1. PbMn3(PO4)3 (Imma, orthorhombic): HSE06 maximum absolute site-projected moment within Mn spheres 4.25 Bohr magnetons
2. CaY3Mn4O12 (Pm, monoclinic), at 600 K: r²SCAN+U frequency ω at which the normalized cumulative κL of 100 nm grains reaches 50% 85 cm-1, frequency ω at which the normalized cumulative κL of 100 nm grains reaches 90% 362 cm-1
3. C10H9BrClNO2 (P21, monoclinic): r²SCANh calculated lowest direct bandgap 4.917 eV
4. ZnIn2Te2S2 (C2, monoclinic): r²SCAN+rVV10 shifted to the HSE06 gap calculated onset–gap separation (E_onset − E_gap) 0.37 eV, direct optical absorption onset E_onset at 10 μm⁻¹ 2.71 eV, 589 nm absorption coefficient due to k-conserving transitions 2.2 per μm, ideal solar cell efficiency η (thickness L = 0.5 μm, direct absorption) 23.4 %
5. alpha-LaS2, n-type conduction: HSE06 + SOC thermopower at 600 K for a doping level of 1e+18 cm⁻³ -466 μV/K, thermopower at 600 K for a doping level of 1e+19 cm⁻³ -271 μV/K, thermopower at 600 K for a doping level of 1e+20 cm⁻³ -104 μV/K
6. CsPtO2 (Cmcm, orthorhombic): r²SCAN+rVV10 stiffness matrix element C11 22.0 GPa, stiffness matrix element C12 26.5 GPa, stiffness matrix element C13 17.9 GPa, stiffness matrix element C22 59.5 GPa, stiffness matrix element C23 27.5 GPa, stiffness matrix element C33 191 GPa
7. protoenstatite (MgSiO3): r2SCAN stiffness matrix element C11 242 GPa, stiffness matrix element C12 79.7 GPa, stiffness matrix element C13 59.7 GPa, stiffness matrix element C22 162 GPa, stiffness matrix element C23 68.9 GPa, stiffness matrix element C33 240 GPa
8. a-ZrO2/MnPt interface: r2SCAN (remark: a learned potential made the glass; this method failed a lab check: effective work function on HfO₂) Φm,eff 4.57 eV
9. Sr3US6 (R-3c, rhombohedral), at 600 K: r²SCAN+rVV10 lattice contribution to the thermal conductivity parallel to a 1.0 W/(m K), κph ∥ b 1.0 W/(m K), κL along c 0.78 W/(m K)
10. Na2PdH6 (Fm-3m, cubic), +1% uniaxial strain along [001]: r²SCAN+D3(BJ) softest optical mode frequency at q = 0 (negative if unstable) 152.0 cm-1, orientationally averaged electronic relative permittivity εr,∞ 3.382, long-wavelength index of refraction (isotropic average) 1.839, birefringence n∥ − n⊥ relative to the optic axis -0.002
11. C8H16Cl2S2Se (C2/c): r²SCAN+rVV10 ratio of bulk modulus to shear modulus 1.97, speed of sound (longitudinal) 3.55 km/s, transverse elastic wave velocity vt 1.95 km/s, average sound velocity 2.17 km/s, Debye temperature θD 299 K, minimum lattice thermal conductivity 0.88 W/(m K)
12. FeIr2Al4 (I4/mmm): PBEsol+DMFT maximum long-time d-shell magnetic moment in the paramagnetic phase 0.272 Bohr magnetons, largest instantaneous d-shell magnetic moment 1.656 Bohr magnetons, mass enhancement factor 1.260
13. Y2Ni9Ga (Cmmm, orthorhombic): r²SCAN + SOC magnetocrystalline anisotropy constant 0.12 MJ/m³, magneto-crystalline anisotropy energy E_MCA 0.042 meV per magnetic atom, spin magnetization 0.13 T
14. Lu2Ni17 (P63/mmc): r2SCAN DOS at the Fermi level 1.01 per eV per atom
15. PbSn3Te4 (Pm-3m, cubic), XPS Pb 4f signal, reference: lead, in space group 225: r2SCAN binding energy relative to the valence band maximum 137.73 eV, core-level shift 0.83 eV, core-level shift in the initial-state approximation 0.42 eV, final-state relaxation component of ΔBE 0.41 eV
16. SiO2 (P21/c, monoclinic), hole carriers: HSE06 + SOC (S²σ/τ)_max at T = 300 K 7.9 ×10¹⁰ W/(m K² s), (S²σ/τ)_max at T = 600 K 18 ×10¹⁰ W/(m K² s), (S²σ/τ)_max at T = 900 K 21 ×10¹⁰ W/(m K² s)
17. SrMgAu2Sn2 (P-3m1, trigonal), on the lattice of SrMgAu2Ga2: HSE06 softest optical mode frequency at q = 0 (negative if unstable) 52.10 cm-1
18. Mo6GaSi (Pm-3, cubic): HSE06 softest optical mode frequency at q = 0 (negative if unstable) 156.6 cm-1
19. NH4BePO4 (Pna21): r2SCAN (remark: signs depend on the cell's orientation) piezoelectric stress constant (e15) 0.15 C/m², piezoelectric stress constant (e24) 0.20 C/m², piezoelectric stress constant (e31) 0.19 C/m², piezoelectric stress constant (e32) 0.35 C/m², piezoelectric stress constant (e33) 0.06 C/m²
20. ordered Cd0.5Zn0.5O (Cm, monoclinic): r2SCAN hole effective mass along [010] 0.59 mₑ, effective hole mass along a direction 4° from the a axis 4.0 mₑ, valence-band hole effective mass at an angle of 4° to the reciprocal axis c* 10 mₑ
21. Zn3SnS4 (I-42m, tetragonal): r2SCAN softest optical mode frequency at q = 0 (negative if unstable) 53.57 cm-1
22. CaSeO3 (Pnma), at 600 K: r2SCAN frequency ω at which the normalized cumulative κL of 100 nm grains reaches 50% 76 cm-1, frequency ω at which the normalized cumulative κL of 100 nm grains reaches 90% 206 cm-1
23. Sr2Cu2Tc2O7 (P1, triclinic): r²SCAN+U net magnetic moment μ 0.0 μB/atom
24. CrMnGa (I4mm): r2SCAN mean Cr spin moment together with the spin it induces in its surroundings 3.28 Bohr magnetons, mean Mn spin moment together with the spin it induces in its surroundings 3.42 Bohr magnetons